Computed values

1. Mo2GaC MAX phase: RPA@r²SCAN E_f -0.2 eV atom⁻¹